[r²SCAN+rVV10] K2HfF6 in Fm-3m: unit cell volume = 587.5 Å³, number of atoms in the cell = 36